First-principles data

* BaCsH3 (#221): LAK cell volume (5 atoms) 140.0 Å³
* copper niobate (#14): r2SCAN+U conventional cell volume 207.4 Å³, number of atoms in the cell 18